HISS gives Al2 Cd1 Pd9 (P-3m1, trigonal) a density of states N(E) averaged over approximately EF ± 0.4 eV of 0.529 states/eV per atom.
r2SCAN meta-GGA gives Ca3 Sr1 Zn8 (P3m1, trigonal) an interband ε2 at 0.5 eV of 77, an interband ε2 at 0.75 eV of 41, an interband ε2 at 1 eV of 38, an interband ε2 at 1.25 eV of 39, an interband ε2 at 1.5 eV of 27 and an interband ε2 at 2 eV of 17.